According to r²SCAN with the gap of HSE06, with independent particles, MgTe (F-43m) has a highest principal long-wave refractive index of 2.28 and an energy of the single oscillator that stands for its dispersion of 6.0 eV.

According to r2SCAN, Ba4MgGe2N6 (Fddd) has a bulk modulus of 75 GPa.

At the HSE06 level, Pt5SnSb (P4/mmm) shows a density of states within about 0.2 eV of the Fermi level of 0.313 states/eV per atom.

At the r²SCAN+rVV10 level, ScAl4Bi4 (Pm) shows a density of 7.16 g/cm³ and an energy above competing phases of 59 meV/atom.